crystal & symmetry & functional & remark & result \\
\hline
NaNi$_{2}$MnO$_{6}$ & C2 & DFT (r2SCAN) & - & volume of the conventional unit cell (20 atoms) 232.2 Å³ \\
α-AlF3 & R-3c & DFT (PBE) & - & volume of the conventional unit cell (hexagonal axes, Z = 6) 278.5 Å³ \\
LaIr$_{3}$Ge$_{2}$ & P6/mmm & r²SCAN+rVV10 & - & volume of the conventional unit cell 105.2 Å³; number of formula units Z 1 \\
Zr$_{4}$CuZn & P4/mmm & r²SCAN+SOC & - & volume of the conventional unit cell 119.0 Å³; number of atoms in the cell 6 \\
NbRhCu$_{4}$ & F$\bar{4}$3m & hybrid DFT (HSE06) & - & volume of the conventional unit cell (24 atoms) 306.7 Å³ \\
TaMnSb & F$\bar{4}$3m & DFT (r2SCAN) & - & volume of the conventional unit cell (Z = 4) 220.2 Å³ \\
Rh$_{3}$Pt & I4/mmm & HSEsol & - & volume of the conventional unit cell (Z = 2) 108.5 Å³ \\
Mg$_{2}$Sc$_{2}$Cd$_{3}$Zn & P$\bar{4}$m2 & DFT (PBEsol) & - & volume of the conventional unit cell 156.6 Å³; number of atoms in the cell 8 \\
Ni$_{3}$CoS$_{4}$ & P$\bar{4}$3m & DFT (r2SCAN) & - & volume of the conventional unit cell 131.5 Å³; number of atoms in the cell 8 \\
Sc$_{3}$TiAs$_{4}$ & Cmmm & DFT (r2SCAN) & - & volume of the conventional unit cell (16 atoms) 313.1 Å³ \\
Tl2Ba2CaCu2O8 & I4/mmm & BLYP & - & volume of the conventional unit cell 478.2 Å³; number of atoms in the cell 30 \\
BeGePAs & I2$_{1}$2$_{1}$2$_{1}$ & PET-OMat-S (machine-learned potential) & - & volume of the conventional unit cell (Z = 4) 303.6 Å³ \\
InGa$_{15}$Ge$_{8}$S$_{8}$ & C2 & r²SCANh & - & volume of the conventional unit cell 1425 Å³; number of formula units Z 2; volume per atom 22.26 Å³ \\
CdInSbS & R3m & PET-OMAD-S+D3(BJ) (machine-learned potential) & - & volume of the conventional unit cell (hexagonal axes, 12 atoms) 344.6 Å³ \\
C$_{2}$NS$_{2}$Cl$_{3}$ & P$\bar{1}$ & r²SCAN+D4 & - & volume of the conventional unit cell 320.6 Å³; number of formula units Z 2 \\
Sn2Mo2N5F5 & Pm & PET-MAD-S 1.6 (machine-learned potential) & - & volume of the conventional unit cell 210.2 Å³; number of atoms in the cell 14 \\
TiHf2Nb3C3 & R3 & HSE12 & - & volume of the conventional unit cell (hexagonal axes) 390.0 Å³; number of formula units Z 3 \\
Tl2H2I3Br & Fmm2 & DFT (r2SCAN) & - & volume of the conventional unit cell (Z = 4) 1049 Å³ \\
MnPbO3 & R-3 & hybrid DFT (HSE06) & doubtful: it relaxed to a cell whose proportions differ from the given one's by over 8% & volume of the conventional unit cell (hexagonal axes) 523.2 Å³; number of atoms in the cell 30 \\
Sn$_{3}$S$_{2}$Se$_{4}$ & P$\bar{3}$m1 & r²SCAN+rVV10 & - & volume of the conventional unit cell (9 atoms) 228.0 Å³ \\
Ti3S3Se2Te & P3m1 & r²SCAN+rVV10 & - & volume of the conventional unit cell 193.9 Å³; number of formula units Z 1 \\
Ge6SiO8 & P63mc & SevenNet-l3i5 (machine-learned potential) & - & volume of the conventional unit cell 512.0 Å³; number of formula units Z 2 \\
NiZnSi & P4$_{2}$/mmc & DFT-LDA & - & volume of the conventional unit cell (6 atoms) 80.14 Å³ \\
Bi$_{2}$CdS$_{4}$ & C2/m & r²SCAN+rVV10 & - & volume of the conventional unit cell (Z = 4) 682.6 Å³; volume per atom 24.38 Å³ \\